Formula	Space group	Functional	Remark	Result	experimental value
CsSnCl3	I23	r2SCAN+rVV10	-	mass per unit volume 3.49 g cm⁻³; energy relative to competing phases 24 meV atom⁻¹; cohesive energy 3.34 eV/atom	CsSnCl3 (monoclinic, P21/c): density 3.46 g/cm³ (single crystal, X-ray density)
a-Zr0.5Al0.27Si0.17Hf0.06O1.865	-	r2SCAN+rVV10	a learned potential made the glass	mass density ρ_m 4.661 g cm⁻³; elastic modulus (E) 120 GPa; average coordination number of the cations 5.50; average bond length 1.988 angstrom; formation energy relative to the pure elements -3.41 eV/atom	-
NiBF6	P-1	r2SCAN+U	-	mass per unit volume 3.36 g cm⁻³; energy relative to competing phases 33 meV atom⁻¹	-
Rb2Te2	Pbam	r2SCAN+rVV10	-	mass per unit volume 4.54 g cm⁻³; energy relative to competing phases 27 meV atom⁻¹; cohesive energy 2.67 eV/atom	-
Hf2InN	P63/mmc	DFT (r2SCAN)	-	mass per unit volume 12.07 g cm⁻³; energy relative to competing phases -27 meV atom⁻¹; cohesive energy 6.17 eV/atom; density of states at the Fermi energy 0.36 per eV per atom	-
CuHg2BS4	I-4	r2SCAN+D4	-	mass per unit volume 6.60 g cm⁻³; energy relative to competing phases 36 meV atom⁻¹	-
CaZn2(BO3)2	P-3	r2SCAN+rVV10	elastically unstable	mass per unit volume 3.72 g cm⁻³	-
Sr2SnTe3	P-3m1	DFT (r2SCAN)	-	mass per unit volume 5.172 g cm⁻³; ⟨d_NN⟩ 3.291 angstrom; lattice parameter a 4.673 angstrom; lattice parameter c 11.49 angstrom; mean bond length between the Sr site and its 6 nearest neighbours 3.339 angstrom	-
HoClF2	Pnma	r2SCAN+rVV10	-	mass per unit volume 6.89 g cm⁻³; energy relative to competing phases 62 meV atom⁻¹	-
Ta2Se3	P21/m	DFT (r2SCAN)	-	mass per unit volume 9.77 g cm⁻³; energy relative to competing phases 19 meV atom⁻¹; cohesive energy 5.55 eV/atom; density of states at the Fermi energy 0.38 per eV per atom	density 10.04 g/cm³ (Mo2S3 type, X-ray density, X-ray diffraction)
a-Si0.58Al0.42OxNy (N/(N+O) = 0.49)	-	r2SCAN+rVV10	a learned potential made the glass	mass density ρ_m 2.928 g cm⁻³; elastic modulus (E) 169.900 GPa; average coordination number of the cations 4.098; average bond length 1.759 angstrom; formation energy relative to the pure elements -2.044 eV/atom	-
CsGa3Te8Cl12	P1	r2SCAN+rVV10	-	mass per unit volume 3.71 g cm⁻³; energy relative to competing phases 7 meV atom⁻¹; cohesive energy 2.91 eV/atom	-